Simulation summary

formula, space group, theory, cell volume (10 atoms) [Å³], volume per atom [Å³]
Sr2SnAs2, Immm, r2SCAN meta-GGA, 278.9, 27.89